Computed values

We ran r2SCAN+rVV10 with HSE06 band edges on a Bi vacancy defect (Vac(Bi)) in α-Bi2O5Se (Aem2) (Wyckoff 4c, x = 0.38, y = 0.25, z = 0.47) (remark: further charges may be stable) and found that its emission FWHM at 300 K for electron capture in charge state 0 is 0.82 eV.
When Gd on Cs's site in Cs3Al2Sb3 (P21/m) (site 2e at 0.96 0.25 0.6) is calculated with r2SCAN+rVV10 with HSE06 band edges, the emission FWHM at 300 K for electron capture in charge state +2 is 0.25 eV.
We ran r2SCAN+rVV10 with HSE06 band edges on Rb vacancy in Rb2GeS3 (C2/m) (site 4i at 0.08 0 0.36) (remark: further charges may be stable) and found that its emission FWHM at 300 K for electron capture in charge state 0 is 0.50 eV.
When a Na-on-Ba antisite defect (Na(Ba)) in Ba4NaO12Sb3 (Im-3m) is calculated with r2SCAN with HSE06 band edges (remark: further charges may be stable), the emission FWHM at 300 K for electron capture in charge state 0 is 0.62 eV.
We ran DD-RSH-CAM on an O vacancy defect (Vac(O)) in perovskite lanthanum yttriate (8d: 0.19, 0.57, 0.69) (remark: further charges may be stable) and found that its emission bandwidth at 300 K for hole capture by a center of charge +1 is 0.62 eV.
We ran r2SCAN with HSE06 band edges on an Al-for-Ge substitution (Al(Ge)) in pseudowollastonite-type barium metagermanate (C2/c) (reduced coordinates (0, 0.83, 0.25), position 4e) and found that its emission FWHM at 300 K for electron capture in charge state 0 is 0.58 eV.
We ran r2SCAN+rVV10 with HSE06 band edges on an As-for-S substitution (As(S)) in InP3Rb6S14 (C2/c) (crystallographic site 8f, atomic coordinates (0.13, 0.39, 0.24)) and found that its emission bandwidth at 300 K for hole capture by a center of charge -1 is 0.40 eV.
We ran r2SCAN+rVV10 with HSE06 band edges on a Co-for-Ga substitution (Co(Ga)) in FGaTe (Pm) (1b site (0.14, 0.5, 0.52)) and found that its emission FWHM at 300 K for electron capture in charge state 0 is 0.39 eV.